Calculated properties

formula & symmetry & system & method & result \\
\hline
MgMnAl & Imma & double counting: fixed, bands: r2scan, kelvin: 600 & r2SCAN+DMFT at 600 K with a fixed double counting & minimum of the magnetic-ion character at the VBM and at the CBM (DMFT, 0 if gapless or if the gap is set by a wide band) 0.00 %; mean long-time local moment on manganese in dynamical mean-field theory 2.60 Bohr magnetons \\
As$_2$Cs$_3$Tl & Ibam & - & r2SCAN+rVV10 & band center ε_4s − E$_{VBM}$ of occupied As states -9.30 eV; 4p orbital population per As atom (occupied states) 4.2; band center ε_4p − E$_{VBM}$ of occupied As states -0.91 eV \\